DFT results

crystal  symmetry  case  functional  result
Ag2MnSeO6  R3  spin-parallel state  CAM-B3LYP  net magnetization 0.30 μB/atom
SrCaYBiO6  P-4n2  -  r2SCAN  energy spacing of the two uppermost valence bands 0.00 eV